[GGA-PBEsol] RbNbO3 (R3m): total magnetic moment = 0.00 μB/formula unit
[GGA-PBEsol] CsMn2P2 (I4/mmm) (remark: other calculations of this phase find no net moment): total magnetic moment = 3.54 μB/formula unit
[r²SCAN] cubic Ti₆PtTe (No. 200): total magnetic moment = 0.00 μB/formula unit
[r²SCAN] Y7Pd2Te2 (Imm2): total magnetic moment = 0.97 μB/formula unit
[r²SCAN+U] MgMoO4 (C2/m): total magnetic moment = 0.00 μB/formula unit
[r²SCAN] MnPd3Ag4 (Immm) (remark: another spin order may be lower): total magnetic moment = 4.75 μB/formula unit
[AM05] tetragonal Ba₂Cu₂NiO₂Se₂ (No. 139): total magnetic moment = 0.25 μB/formula unit
[PBEsol+SOC] orthorhombic MoAu₅ (No. 65) (remark: not the ground state): total magnetic moment = 2.03 μB/formula unit
[GGA-PBEsol] Nb2Ir3Co3 (Amm2): total magnetic moment = 0.25 μB/formula unit
[GGA-PBE] tetragonal Ca₃Mn₄Pb₄ (No. 121): total magnetic moment = 0.00 μB/formula unit
[r²SCAN+rVV10] trigonal CsTi₃Pb₂Bi₃ (No. 164) (remark: the magnetic order is undecided): total magnetic moment = 2.47 μB/formula unit
[rev-vdW-DF2] orthorhombic NiFeSeTe (No. 25) (remark: another spin order may be lower): total magnetic moment = 1.52 μB/formula unit
[r²SCAN] W2Si (I4/mcm): total magnetic moment = 0.00 μB/formula unit
[GGA-PBE] orthorhombic MgFeSn₂H₆ (No. 38) (remark: another spin order may be lower): total magnetic moment = 1.53 μB/formula unit
[DFT-LDA] L21 HoCu₂In (remark: other calculations of this phase find no net moment): total magnetic moment = 3.70 μB/formula unit
[r²SCAN] cubic ThCo₂Sn (No. 225): total magnetic moment = 2.1 μB/formula unit